Computed values

Formula & Space group & System & Method & Result & measured \\
\hline
YPtAs & F$\bar{4}$3m & - & PET-OMAD-S (machine-learned potential) & v$_L$ (polycrystal) 4.164 km s⁻¹; transverse elastic wave velocity in the polycrystal 1.987 km s⁻¹; Debye characteristic temperature from elastic data 240.2 K & - \\
HgGa$_2$Se$_4$ & I$\bar{4}$2m & - & r2SCAN+rVV10 & mass per unit volume 6.16 g/cm³; energy above the convex hull of competing phases 14 meV atom⁻¹; cohesive energy of the solid 3.10 eV per atom & HgGa2Se4 (defect chalcopyrite, I-4): density 6.18 g/cm³ \\
CsFe(SO$_4$)$_2$ & P$\bar{3}$m1 & - & r2SCAN+U & mass per unit volume 3.22 g/cm³; energy above the convex hull of competing phases 28 meV atom⁻¹ & - \\
PbWO$_4$ & I4$_1$/a & temperature: 300 & Boltzmann equation in PET-MAD, on a structure that the potential relaxed and DFT didn't & relative coherence contribution to the lattice thermal conductivity at 300 K (BTE, machine-learned potential) 26 %; four-phonon scattering fraction for heat-carrying phonons at 300 K (BTE, MLIP) 17 %; phonon MFP at 50% of cumulative κ$_L$ at 300 K from the Boltzmann transport equation with an MLIP 3.2 nm & - \\
HfZr$_2$CN$_2$ & I4mm & - & MACE-MPA-0 (machine-learned potential) & single-crystal elastic constant C44 146.0 GPa; isotropic Poisson ratio (VRH) 0.239; v$_L$ (polycrystal) 7.284 km s⁻¹; transverse elastic wave velocity in the polycrystal 4.265 km s⁻¹; Debye characteristic temperature from elastic data 611.0 K & - \\
NaCl & - & - & GGA-PBE & single-crystal elastic constant C44 12.38 GPa; isotropic Poisson ratio (VRH) 0.249; v$_L$ (polycrystal) 4.515 km s⁻¹; transverse elastic wave velocity in the polycrystal 2.611 km s⁻¹; Debye characteristic temperature from elastic data 303.0 K & C44 12.6 GPa (single crystal, 298 K, adiabatic), Poisson's ratio 0.25 (rock salt), longitudinal speed of sound 4.6 km/s (halite), transverse speed of sound 2.7 km/s (298 K), Debye temperature 281 K (rock salt) \\
beta-SeO$_2$ & - & - & r2SCAN+rVV10 & mass per unit volume 4.41 g/cm³; cohesive energy of the solid 3.55 eV per atom & SeO2 (selenolite, tetragonal, P42/mbc): density 4.161 g/cm³ (299 K, X-ray diffraction) \\
CaMn$_2$F$_6$ & Pmn2$_1$ & - & r2SCAN+U & mass per unit volume 3.41 g/cm³; energy above the convex hull of competing phases 73 meV atom⁻¹ & - \\
LiRhTiO$_4$ & Pmn2$_1$ & treated as non-magnetic & r²SCAN & mass per unit volume 5.12 g/cm³; cohesive energy of the solid 5.49 eV per atom & LiRhTiO4 (spinel, Fd-3m): density 4.94 g/cm³ (X-ray) \\
zinc-blende CdS & F-43m & - & AMSET (r2SCAN's bands fitted to HSE06's, with spin-orbit coupling) & μ$_n$ from AMSET at 300 K and 10¹⁹ electrons/cm³ 252 cm2/V·s; inverse electron lifetime due to polar phonons in the impurity-free crystal at 300 K 34.5 per ps; fraction of electron scattering due to polar phonons in the pure crystal at 300 K 92 % & - \\
TaZnAl$_2$ & I4/mmm & - & r²SCAN & average volume per atom 15.6 Å3/atom & - \\
BaYbCdSb$_2$ & Cmc2$_1$ & - & r²SCAN & net spin moment 0.00 μ_B/atom & - \\
CaYSe$_2$ & R$\bar{3}$m & - & r²SCAN & mass per unit volume 4.82 g/cm³; cohesive energy of the solid 4.97 eV per atom; electronic density of states at the Fermi level N(E$_F$) 0.366 per eV per atom & - \\
rock salt TaC & - & at a pressure of 5 GPa & GGA-PBE & density of electronic states g(E) within roughly 0.2 eV on either side of the Fermi level 0.306 states/eV per atom; Fermi-surface average of v$_F$ 9.851 10⁵ m/s & - \\
SrCd$_2$I$_6$ & P$\bar{3}$1m & - & r2SCAN+rVV10 & mass per unit volume 5.04 g/cm³; energy above the convex hull of competing phases 25 meV atom⁻¹; cohesive energy of the solid 2.58 eV per atom & - \\
MgCuGe & P4/nmm & - & r²SCAN & smallest principal plasma frequency ħω_p 4.82 eV; α$_{sol}$ (flat surface) 40 %; plasmonic quality factor −ε$_1$/ε$_2$ at 800 nm 0.92; R at 800 nm 70 %; daylight transmittance at a film thickness of 10 nm 55 %; reflectivity difference ΔR between polarisations at λ = 800 nm 28 points & - \\